DFT results

| crystal | space group | case | functional | result |
|---|---|---|---|---|
| Ti8CoIr | P4/m, tetragonal | (1,1) superlattice | DFT (r2SCAN) | E_form -0.30 eV per atom |
| CaAg2In | P63/mmc, hexagonal | - | DFT (r2SCAN) | interband contribution to ε_2 at 0.5 eV 79; interband contribution to ε_2 at 0.75 eV 61; interband contribution to ε_2 at 1 eV 27; interband contribution to ε_2 at 1.25 eV 14; interband contribution to ε_2 at 1.5 eV 8.6; interband contribution to ε_2 at 2 eV 5.2 |
| Pd2AuSn2 | P3m1 | - | DFT (r2SCAN) | (ρλ)_max (worst transport axis) 23.2 ×10⁻¹⁶ Ω m² |
| C12H14Cl2N2OS | P-1, triclinic | - | r2SCAN+rVV10 | electron effective mass at 12° from the a axis 6.9 m0; effective mass of electrons (19° from the normal to the a–c plane) 24 m0 |
| Ge3Si2O(PO4)6 | P-31c, trigonal | calculated at 600 K | DFT (r2SCAN) | cubic force at classical thermal amplitudes (% of harmonic) 17; four-phonon percentage of the total scattering rate of heat-carrying phonons 28; coherences' conductivity κ_C as a percentage of total lattice thermal conductivity 59 |
| CaZrFe2Si2C | Cm, monoclinic | - | DFT (r2SCAN) | E_form -0.43 eV per atom |
| Ba3SrIr2O9 | C2/c | (001) surface, ending in half a plane of BaO over O and Ir | DFT (r2SCAN) | surface energy γ 0.96 J/m2 |
| NaPb2LaCl8 | P2/m, monoclinic | - | r2SCAN+rVV10 shifted to the HSE06 gap | long-wavelength limit of the optical refractive index n_∞ 1.86; electronic part of the relative permittivity (ε_el) 3.48; n at 589 nm 1.91; birefringence in the long-wavelength limit 0.046; birefringence value (Δn) at λ = 589 nm 0.049; Abbe number (ν_d) 25 |